First-principles data

Task: estimate the r²SCAN+rVV10 result for tetragonal Mg3MnTe4 (P-4m2, tetragonal).
Answer: distance to the next valence band of its spin 0.00 eV